Simulation summary

Al1 Ga1 Te3 (space group Cc); DFT-PBEsol; unit cell volume (Z = 4) 616.0 Å³
Bi2 Ge2 Te5 (space group Cm); PET-OMAD-S (machine-learned potential); unit cell volume 562.6 Å³; number of formula units Z 2; volume per atom 31.26 Å³